Crystal & Symmetry & Functional & Formation enthalpy [eV/atom] \\
\hline
Y$_{3}$MgRu & Fmmm, orthorhombic & r2SCAN meta-GGA & -0.2 \\
Sr$_{2}$Au$_{5}$Ge & I4mm, tetragonal & r2SCAN meta-GGA & -0.5 \\